- TiAl(101) coating on ZrO₂(1̄11) (baddeleyite type): r2SCAN+rVV10 interfacial distance 1.23 Å
- Ba3Te2 (R-3m): r2SCAN+rVV10 color coordinate L* 46, CIELAB red-green coordinate a* 1, yellowness (b*) -12, C* 12
- Fm-3m MgSe(100) on Fm-3m PbSe(100): r2SCAN+rVV10 with HSE06 band edges VBO (film relative to the substrate) -1.09 eV, CBO (film relative to the substrate) 1.14 eV
- cubic BaF₂(110)/cubic pyrochlore Ca₂Nb₂O₇(110) interface: r2SCAN+rVV10 work of separation 0.530 J/m², shortest nearest-neighbor distance across the interface 2.04 Å, interfacial dipole shift -0.976 eV
- Ga₄In₂Te₃S₃, Sb(Te) (next to 1 Ga and 2 In) in a sheet, doped with 16.7% antimony: TASK (remark: doubtful) vacuum work function 5.64 eV
- MgSn3Se4 (Cmmm): PBEsol wavenumber of the lowest-lying optical phonon at the Brillouin zone centre (negative if imaginary) 44.80 1/cm
- delafossite RhAgO₂ (R3̄m, no. 166), Rh(3d5/2) photoemission peak: HSE06 BE relative to the VBM 306.24 eV
- tetragonal Zn₃P₂(001)/orthorhombic LaBO₃(100) interface: r2SCAN+rVV10 work of separation 0.87 J/m², shortest nearest-neighbor distance across the interface 1.92 Å, interfacial dipole shift 0.76 eV
- monoclinic Y₂SiO₅(101̄)/trigonal Te(101̄0) heterojunction: r2SCAN+rVV10 with HSE06 band edges VBO (film relative to the substrate) -3.09 eV, CBO (film relative to the substrate) 3.06 eV
- tetragonal Zn₄AgPd₅ (P4/mmm, no. 123): vdW-DF2 density of electronic states g(E) within roughly 0.4 eV on either side of the Fermi level 0.261 states/eV per atom
- monoclinic Bi₃Sn₃La₈ (C2, no. 5): r2SCAN+rVV10 net magnetic moment μ 0.18 Bohr magnetons per atom
- La5ZnSn3 (P63/mcm): r²SCAN net magnetic moment μ 0.27 Bohr magnetons per atom
- tetragonal CdAs₂ (cadmium diarsenide) (I4₁22, no. 98): r²SCAN bulk modulus B 45 GPa
- Bi3SnTa3WO16 (P-1): r²SCAN V/N 13.9 Å³/atom
- tetragonal Rh₂ZrCa (P4/mmm, no. 123): r²SCAN spectral extent of optical hyperbolicity 0.00 eV, average imaginary part of the interband relative permittivity (800–2500 nm) 39
- triclinic Fe₄Li₈O₁₁ (P1, no. 1): HSE06 max abs(m) in Fe atomic spheres 3.97 Bohr magnetons, max abs(m) in O atomic spheres 0.36 Bohr magnetons
- rhombohedral ordered Mg₀.₇₅Zn₀.₂₅Rh (R3̄m, no. 166): r²SCAN shear modulus G 69.6 GPa, elastic modulus (E) 179 GPa, Poisson's ratio 0.29, mass density 7.97 g cm⁻³, bulk modulus under hydrostatic loading 142 GPa, A^U 0.37
- orthorhombic Pd₂V (Pnma, no. 62): r²SCAN calculated band gap 0.00 eV
- rhombohedral BaSiF₆(101̄0)/cubic antiperovskite Na₃OCl(100) heterojunction: r2SCAN+rVV10 with HSE06 band edges VBO (film relative to the substrate) -4.46 eV, CBO (film relative to the substrate) 2.19 eV
- Fr2LiRh3F12 (R-3m): r2SCAN shifted to the HSE06 gap long-wavelength refractive index 1.73, optical dielectric constant 3.00, refractive index n (λ = 589 nm) 1.78, static electronic birefringence 0.053, optical birefringence at 589 nm 0.089, ν_d 18
- ScMoMn (Imma): r²SCAN unsigned quadrupole coupling constant (QCC) of Mo 5.31 MHz, maximum molybdenum nuclear quadrupole resonance (NQR) frequency 1.54 MHz, V_zz at the Mn nucleus -3.15 ×10²¹ V/m², electric field gradient asymmetry η at the manganese nucleus 0.20, unsigned quadrupole coupling constant (QCC) of Mn 25.1 MHz, maximum manganese nuclear quadrupole resonance (NQR) frequency 7.49 MHz
- MgCl6 (P-1): a fit to the RPA's screening (on r2SCAN's bands) inverse screening radius 1.23 Å⁻¹
- HfTiAl (P63/mmc): PBEsol shear modulus G 56 GPa, elastic modulus (E) 146 GPa
- cubic ordered In₀.₇₅Al₀.₂₅P (P4̄3m, no. 215): r2SCAN+rVV10 mass density 4.27 g cm⁻³, energy relative to the most stable decomposition products 9 meV atom⁻¹, cohesion energy 3.67 eV per atom